Simulation summary

Mg2C3 in C2/m
functional: r2SCAN with the gap of HSE06, with independent particles
largest principal refractive index at 1550 nm: 3.32